Computed values

ScZrRuAl [P4mm]
functional: DFT (r2SCAN)
distance to the convex hull: 28 meV/atom
cohesive energy Ec: 5.51 eV per atom
total DOS at the Fermi energy: 0.26 per eV per atom
γ_band: 2.44 mJ/(mol K²)
density ρ: 6.08 g/cm³

Hf2VS4Te2 [C2/m], sheet, 2 layers
functional: PBEsol+DMFT
electronic specific heat coefficient: 52.713 mJ/(mol K²)

amorphous Si81La10B9 oxynitride with 77% N
functional: r2SCAN+rVV10
remark: a learned potential made the glass
vibrational entropy (300 K): 1.46 k_B per atom
vibrational zero-point energy: 107 meV/atom

Zr2Rh3Si [R-3m]
functional: PBEsol+DMFT
electronic specific heat coefficient: 8.850 mJ/(mol K²)

amorphous germanium-sulfur (32 at.% Ge and 68 at.% S)
functional: r2SCAN+rVV10
remark: a learned potential made the glass
vibrational entropy (300 K): 3.67 k_B per atom
vibrational zero-point energy: 43.2 meV/atom

BaPd6As2 [No. 123]
functional: DFT (r2SCAN)
distance to the convex hull: 76 meV/atom
cohesive energy Ec: 4.11 eV per atom
total DOS at the Fermi energy: 0.65 per eV per atom
γ_band: 13.77 mJ/(mol K²)
density ρ: 8.96 g/cm³

Ti3SbO2 [P-3m1]
functional: PBEsol+DMFT
electronic specific heat coefficient: 18.522 mJ/(mol K²)

FeV2S4 [No. 12]
functional: PBEsol+DMFT
electronic specific heat coefficient: 28.469 mJ/(mol K²)

Ta5CuS [F-43m]
functional: DFT (r2SCAN)
distance to the convex hull: 18 meV/atom
cohesive energy Ec: 6.96 eV per atom
total DOS at the Fermi energy: 0.37 per eV per atom
γ_band: 6.16 mJ/(mol K²)
density ρ: 14.07 g/cm³
ΔEf with SOC: -0.309 eV per atom

LaCo2GeSi [No. 107]
functional: DFT (r2SCAN)
distance to the convex hull: 1 meV/atom
cohesive energy Ec: 4.98 eV per atom
total DOS at the Fermi energy: 0.59 per eV per atom
γ_band: 7.00 mJ/(mol K²)
density ρ: 7.08 g/cm³

Ta3Ru4Al [No. 123]
functional: DFT (r2SCAN)
distance to the convex hull: 81 meV/atom
cohesive energy Ec: 7.13 eV per atom
total DOS at the Fermi energy: 0.37 per eV per atom
γ_band: 6.96 mJ/(mol K²)
density ρ: 13.31 g/cm³
ΔEf with SOC: -0.557 eV per atom

Na5IrO6 [No. 12]
functional: DFT (r2SCAN)
distance to the convex hull: 0.0 meV/atom
cohesive energy Ec: 3.89 eV per atom
total DOS at the Fermi energy: 0.41 per eV per atom
γ_band: 11.6 mJ/(mol K²)
density ρ: 4.72 g/cm³
ΔEf with SOC: -1.438 eV per atom

V2AlC MAX phase
functional: PBEsol+DMFT
electronic specific heat coefficient: 7.272 mJ/(mol K²)
experimental value: Sommerfeld coefficient 9.08 mJ/(mol K²) (MAX phase, low-temperature heat capacity)

TiMnPt2 [I4/mmm]
functional: r2SCAN, harmonic, at constant volume
r2SCAN harmonic phonon heat capacity at 298 K: 94.4 J/(mol K)

LaMn3Rh3P4 [No. 187]
functional: PBEsol+DMFT
electronic specific heat coefficient: 47.18 mJ/(mol K²)

LiRhS2 [No. 164]
functional: DFT (r2SCAN)
Cv (T = 50 K): 10.8 J/(mol K)
Cv (T = 100 K): 40.8 J/(mol K)
Cv (T = 200 K): 76.0 J/(mol K)
Cv (T = 298 K): 88.0 J/(mol K)
Cv (T = 600 K): 96.8 J/(mol K)
Cv (T = 1000 K): 98.8 J/(mol K)